Computed values

| compound | space group | case | method | remark | result |
|---|---|---|---|---|---|
| Y3Sb2Se | #164 | - | r²SCAN+rVV10 | - | R at λ = 450 nm 37 %; R at λ = 550 nm 36 %; R at λ = 633 nm 33 %; R at λ = 650 nm 32 % |
| zircon-type LuVO4 | I41/amd | - | r2SCAN | - | in-plane electron effective mass m*_ab 1.4 mₑ; electron effective mass along c 1.0 mₑ |
| SrMg2(PO4)2 | #147 | 300 K | r2SCAN | - | isochoric heat capacity Cv 1.93 MJ/(m³ K) |
| NaHg2OsO4 | I-4m2 | - | r²SCAN+rVV10 | - | Hg 5d orbital occupancy per atom 10; barycentre of the filled part of the Hg 5d band referenced to the valence band edge E_v -5.83 eV; Os 5d orbital occupancy per atom 4.8; barycentre of the filled part of the Os 5d band referenced to the valence band edge E_v -7.58 eV; O 2p orbital occupancy per atom 4.7; barycentre of the filled part of the O 2p band referenced to the valence band edge E_v -5.12 eV |
| CoAl (110) deposited on TiC (001) (rock salt structure) | - | - | r²SCAN+rVV10 | - | W_sep 2.79 J/m2; work of adhesion (capped at twice the metal surface energy) 2.79 J/m2; contact angle 87 degrees; interfacial distance 1.58 Å |
| Sc5MgZn3 | #193 | - | r2SCAN | - | resistivity–mean free path product along the worst axis 23.2 ×10⁻¹⁶ Ω m² |
| ordered Hf0.75Ti0.25Se2 | #166 | in the Hf3ZrSe8 lattice | rev-vdW-DF2 | doubtful: the gap is so narrow that the bands may be crossed or inverted | calculated bandgap energy 0.1 eV |
| BaCu2SiSeS3 | #1 | 300 K | r2SCAN | - | phonon frequency below which 50% of the heat is carried for a grain size of 100 nm 40 cm-1; phonon frequency below which 90% of the heat is carried for a grain size of 100 nm 121 cm-1 |
| RbCm2F8 | C2/m | - | HSE06 | - | calculated single-spin-channel band gap 7.86 eV |
| half-Heusler TaFeSb | #216 | 600 K | r2SCAN | - | lattice contribution to the thermal conductivity 15 W m-1 K-1; monoisotopic lattice thermal conductivity 15 W m-1 K-1; lattice thermal conductivity at a crystallite size of 100 nm 9.9 W m-1 K-1; thermal diffusivity of the lattice 6.3 mm²/s; isochoric heat capacity Cv 2.35 MJ/(m³ K); C_v-weighted anharmonic phonon linewidth as % of frequency 0.88 |
| Ag2Hg2US6 | #12 | - | r²SCAN+rVV10 | - | barycentre of the filled part of the U 5f band referenced to the valence band edge E_v -1.82 eV; S 3p orbital occupancy per atom 4.6; barycentre of the filled part of the S 3p band referenced to the valence band edge E_v -3.08 eV |
| CuBC4N4 | #215 | - | r2SCAN | - | one-dimensional rms displacement of Cu atoms at 298 K 0.170 Å; one-dimensional rms displacement of B atoms at 298 K 0.161 Å; one-dimensional rms displacement of C atoms at 298 K 0.173 Å; one-dimensional rms displacement of N atoms at 298 K 0.190 Å |
| NiRu3Cu8 | #164 | in the Co3NiCu8 lattice | r2SCAN | - | wavenumber of the lowest-lying optical phonon at the Brillouin zone centre (negative if imaginary) 108.6 cm-1 |
| TlTmS2 | #166 | - | r²SCAN + SOC | - | thermopower S (undoped, T = 900 K) 302 uV/K |
| ScMo2O7F | #13 | - | r2SCAN | - | Fröhlich polaron constant α of conduction electrons 3.01; electron-polaron binding energy E_b 236 meV; average LO phonon energy 76 meV |
| Ca2YbSbBr3 | #123 | - | r²SCAN+rVV10 | - | formation energy -1.9 eV per atom |
| LiMn4Ir2Pt5 | #123 | - | r2SCAN | - | mean atomic volume 14 A^3/atom |
| Rb2Pd3Se4 | Fddd | Pd on Rb's site | r²SCAN+rVV10 with HSE06 band edges | - | unpaired electron count at charge 0 1; unpaired electron count at charge -1 0.00 |
| LiNbIrIn | #216 | - | BEEF-vdW | - | electron effective mass 0.33 mₑ |
| Rb3Tl2AgBr6 | #12 | - | r²SCAN+rVV10 | - | mean Bader charge on rubidium atoms 0.83 e; mean Bader charge on thallium atoms 0.66 e; mean Bader charge on silver atoms 0.55 e; mean Bader charge on bromine atoms -0.73 e |
| Bi3Te4 | R-3m | - | LDA | - | density ρ 8.31 g cm⁻³; energy relative to the most stable decomposition products 45 meV per atom; DOS at the Fermi level 0.45 per eV per atom |
| DyCu7Al5 | #44 | - | r2SCAN | - | formation energy -0.3 eV per atom |
| PdSe2 | #14 | -3% biaxial (010) strain at constant perpendicular cell length | optPBE-vdW | - | calculated min. direct gap 0.480 eV |
| C14H4N4O2S2 | #14 | - | HSE06 | - | calculated minimum vertical gap between the valence and conduction bands 2.15 eV; calculated fundamental gap including spin–orbit effects 2.11 eV |
| TmMgGa | P-62m | holes | r²SCAN + SOC | The undoped crystal's own electrons and holes change the coefficient by 10 μV/K or more up to 10²⁰ per cm³ at 300 K, up to 10²¹ at 600 K and up to 10²¹ at 900 K, and the second set's often at heavier doping and lower temperature too. Those values, of which some even have their sign reversed, hang on the overlap, and on giving electrons and holes the same relaxation time. r2SCAN can close a real gap. In the DFT code and without spin-orbit coupling, HSE06 gives these bands no gap | Seebeck coefficient at 300 K and a carrier concentration of 1e+18 cm⁻³ -18 uV/K; Seebeck coefficient at 300 K and a carrier concentration of 1e+19 cm⁻³ -18 uV/K; Seebeck coefficient at 300 K and a carrier concentration of 1e+20 cm⁻³ -17 uV/K; Seebeck coefficient at 300 K and a carrier concentration of 1e+21 cm⁻³ 20 uV/K |
| CoGaCr2O6 | #146 | - | r²SCAN+U shifted to the HSE06 gap | - | refractive index perpendicular to the c axis at 589 nm 2.34; refractive index for 589 nm light polarised parallel to the c-axis 2.36 |
| Mg3Pd4As | #166 | - | r2SCAN | - | imaginary part of the interband dielectric function at 0.5 eV 69; imaginary part of the interband dielectric function at 0.75 eV 43; imaginary part of the interband dielectric function at 1 eV 35; imaginary part of the interband dielectric function at 1.25 eV 25; imaginary part of the interband dielectric function at 1.5 eV 23; imaginary part of the interband dielectric function at 2 eV 15 |
| Ca5Rh2Sn | #140 | - | r2SCAN | - | zz component of the Rh electric-field-gradient tensor in its principal axis system 2.89 ×10²¹ V/m²; Rh quadrupolar asymmetry parameter η_Q 0.63; zz component of the Sn electric-field-gradient tensor in its principal axis system 0.26 ×10²¹ V/m²; Sn quadrupolar asymmetry parameter η_Q 0.00 |
| CaLa3Au2 | Pmc21 | - | r2SCAN | - | calculated fundamental gap including spin–orbit effects 0.00 eV |
| Ru2GaP | #123 | - | PBEsol+DMFT | - | calculated bandgap energy 0.0 eV |
| BaMg6Ag4 | #187 | - | r2SCAN | - | formation energy -0.2 eV per atom |
| Ca2GeO4 | #62 | Li on the Ca site, 4a (0, 0, 0) | DD-RSH-CAM | further charges may be stable | emission FWHM at 300 K for electron capture in charge state 0 0.80 eV |